At the r²SCAN+rVV10 level, Rb₂Hg₂PdBr₈ [C2/m] shows a m*h,∥c of 4.3 m₀, a m*h,b of 9.2 m₀ and a hole effective mass perpendicular to the bc plane of 17 m₀.
At the r²SCAN with HSE06 band edges level, the point defect I_Se in ternary skutterudite Rh₂Ge₃Se₃ [R-3] (site 18f at 0.02 0.19 0.33, in the growth that favours it most) shows a defect formation energy E^f for a mid-gap Fermi level of 2.15 eV.
According to r2SCAN, SrCaSc₂P₂O₂ [Pm] has an electron band mass of 1.14 m₀.
At the DD-RSH-CAM with spin-orbit coupling level, scheelite-type CaMoO4 [I41/a] shows a calculated difference between the lowest direct and fundamental band gaps (E_dir − Eg) in DD-RSH-CAM of 0.00 eV.
At the HSE06 + SOC level, holes in InSe3 [P1] shows a 600 K Seebeck coefficient when doped to 1e+18 carriers per cubic centimeter of 714 uV/K, a 600 K Seebeck coefficient when doped to 1e+19 carriers per cubic centimeter of 516 uV/K, a 600 K Seebeck coefficient when doped to 1e+20 carriers per cubic centimeter of 320 uV/K and a 600 K Seebeck coefficient when doped to 1e+21 carriers per cubic centimeter of 144 uV/K.
According to r²SCAN+U, Ba₃Sr₅MnTi₇O₂₄ [Cm] has a mean atoms-in-molecules (AIM) charge on Ba of 1.56 e, a mean atoms-in-molecules (AIM) charge on Sr of 1.63 e, a mean atoms-in-molecules (AIM) charge on Mn of 2.01 e, a mean atoms-in-molecules (AIM) charge on Ti of 2.37 e and a mean atoms-in-molecules (AIM) charge on O of -1.31 e.
At the r2SCAN level, CaAg4Zn8 [I4/mmm] shows a shear modulus μ of 23.6 GPa, a tensile modulus of 64.6 GPa, a ν of 0.37, a density of 7.51 g/cm^3, a bulk modulus B of 83.0 GPa and an elastic anisotropy index Aᵁ of 1.2.
According to r²SCAN shifted to the HSE06 gap, Y₂(CN₂)₃ [C2/m] has a threshold energy for direct absorption of 1 per micrometer of 3.78 eV, a calculated E_onset − Eg of 0.21 eV, a threshold energy for direct absorption of 10 per micrometer of 4.93 eV, an α at 589 nm (direct transitions only) of 0.00 per μm and a photovoltaic efficiency limit of a 0.5 μm film from direct optical transitions of 0.3 %.
According to r2SCAN, Nb₅NiRu₆ [Immm] has a C_abs/V of a small sphere in water (400–700 nm) of 6.6 μm²/μm³ and a C_abs/V of a small sphere in water (700–1350 nm) of 2.6 μm²/μm³.
According to r²SCAN + SOC, ordered GeTe₀.₅Se₀.₅ [R3m] (remark: The undoped crystal's own electrons and holes change the coefficient by 10 μV/K or more up to 10¹⁸ per cm³ at 300 K, up to 10¹⁹ at 600 K and up to 10²⁰ at 900 K, and the second set's often at heavier doping and lower temperature too. Those values, of which some even have their sign reversed, hang on the gap, and on giving electrons and holes the same relaxation time. r2SCAN usually makes a gap too narrow. HSE06 gives these bands a gap of 0.30 eV) has a Seebeck coefficient S (undoped, DOS scattering, 300 K) of -42 uV/K, a Seebeck coefficient S (undoped, DOS scattering, 600 K) of 2 uV/K and a Seebeck coefficient S (undoped, DOS scattering, 900 K) of -1 uV/K.
According to rVV10, GaBrI₂ [C2/m] has a modulus of rigidity (Hill average) of 4.06 GPa, an E_Hill of 10.86 GPa and a polycrystalline Poisson's ratio ν (Hill average) of 0.338.
At the r2SCAN level, MgPt₅Ge (112) [P4/mmm] (top layer 2 Pt, then MgPtGe) shows a surface relaxation Δz of the outer Pt atoms (relative to the slab center, outward positive) of -0.08 angstrom.
According to r2SCAN, Sc₂FeZnC (100) [P4/mmm] (top layer ScFeC, then ScZn) has a WF of 3.49 eV.
According to r2SCAN, CeS [Fm-3m] has an average interband ε₂ between 800 and 2500 nm of 22.
According to r2SCAN, ordered NbW₁.₅Mo₁.₅ [Immm] has a mean atoms-in-molecules (AIM) charge on Nb of 0.69 e, a mean atoms-in-molecules (AIM) charge on W of -0.38 e and a mean atoms-in-molecules (AIM) charge on Mo of -0.07 e.
According to r2SCAN, ZrPtAg [I4mm] has a C_abs/V of a small sphere in water (400–700 nm) of 13 μm²/μm³ and a C_abs/V of a small sphere in water (700–1350 nm) of 4.3 μm²/μm³.
At the r2SCAN level, the (001) surface of Cu2Ga2TeS3 [C2] (ending in Cu over Te and, on the other side, ending in S over Ga) shows a mean E_surf of 0.46 J/m2 and an average of the principal surface stresses (mean of both faces, tension positive) of 0.4 N/m.
At the r²SCAN+rVV10 level, SrMgBiF [P4/nmm] (at 300 K) shows an a-axis lattice thermal conductivity of 3.2 W/(m K), a lattice thermal conductivity κl in the b direction of 3.2 W/(m K) and a phonon thermal conductivity parallel to c of 2.0 W/(m K).
At the r2SCAN level, Ba₂YbSbO₆ [Fm-3m] shows a net spin moment of 0.10 μ_B/atom.
According to HSE06, Ca₄Fe₅VO₁₄ [Pma2] has a calculated smallest valence-to-conduction band separation at the same k-point of 3.12 eV.
According to r²SCAN + SOC, electrons in Cu3VTeS3 [R3m] (remark: The undoped crystal's own electrons and holes change the coefficient by 10 μV/K or more up to 10¹⁸ per cm³ at 600 K and up to 10¹⁹ at 900 K, and the second set's often at heavier doping and lower temperature too. Those values, of which some even have their sign reversed, hang on the gap, and on giving electrons and holes the same relaxation time. r2SCAN usually makes a gap too narrow. HSE06 gives these bands a gap of 1.56 eV) has a 300 K Seebeck coefficient when doped to 1e+18 carriers per cubic centimeter of -681 uV/K, a 300 K Seebeck coefficient when doped to 1e+19 carriers per cubic centimeter of -483 uV/K, a 300 K Seebeck coefficient when doped to 1e+20 carriers per cubic centimeter of -289 uV/K and a 300 K Seebeck coefficient when doped to 1e+21 carriers per cubic centimeter of -120 uV/K.
At the r²SCAN with HSE06 band edges level, As on Se's site in Ag3PSe4 [Pmn21] (site 4b at 0.23 0.64 0.5, in the growth that favours it most) (remark: further charges may be stable) shows a defect formation energy E^f for a mid-gap Fermi level of 1.41 eV.
According to r²SCAN+rVV10, F-43m ZnTe(110) on P-4m2 AlInAs2(100) [zincblende (110)], fit 3 (remark: this method missed its lab check) has a valence band offset of ZnTe with respect to AlInAs₂ of 0.02 eV and a conduction band offset of ZnTe with respect to AlInAs₂ of 0.48 eV.
According to r2SCAN, Cu3Zn4Al [C2/m] has a N_3d(EF) of Cu in states/(eV·Cu atom) of 0.050, a N_3d(EF) of Zn in states/(eV·Zn atom) of 0.005 and a N_3p(EF) of Al in states/(eV·Al atom) of 0.23.
According to r2SCAN, Ti₃Ru [Immm] (+1% biaxial strain in the (001) plane) has a lowest zone-centre optic mode frequency (negative when imaginary) of 171.2 1/cm.
According to GW (G₀W₀@r²SCAN), Ag₂MgGeTe₄ [I-42m] has a quasiparticle residue at the top of the valence band of 0.71 and a Z_CBM of 0.73.
According to HSE06 + SOC, Al₂BiSb [I-42d] has a 600 K intrinsic carrier concentration of 2.1e+15 per cm³ and a 900 K intrinsic carrier concentration of 1.1e+17 per cm³.
At the HSE06 level, MoSe₂Cl₁₂ [Fdd2] shows a calculated E_gap of 1.52 eV.
According to r2SCAN, NaCr₂CmO₈ [I-4m2] has a mean Bader basin volume V_Bader of Na of 8.0 Å3, a mean Bader basin volume V_Bader of Cr of 7.0 Å3, an average QTAIM atomic volume of Cm of 16.5 Å3 and a mean Bader basin volume V_Bader of O of 15.8 Å3.
According to HSE06, Mo substituting for Zr (next to 12 Cr, 3 Ta and 1 Zr) in Zr3TaCr8 [Cm] (1 in 9) has an electronic DOS in a window of about ±0.4 eV centered on the Fermi energy of 0.440 states/eV per atom.
At the r2SCAN level, La₃Rh₂Ge₄ [C2/m] shows an interband contribution to ε2 at 0.5 eV of 44, an interband contribution to ε2 at 0.75 eV of 32, an interband contribution to ε2 at 1 eV of 32, an interband contribution to ε2 at 1.25 eV of 28, an interband contribution to ε2 at 1.5 eV of 22 and an interband contribution to ε2 at 2 eV of 16.
At the r²SCAN+U level, NaSrFeF₆ [P2₁2₁2₁] shows an average on-site harmonic force constant for sodium of 65 N/m, an average on-site harmonic force constant for strontium of 124 N/m, an average on-site harmonic force constant for iron of 353 N/m and an average on-site harmonic force constant for fluorine of 105 N/m.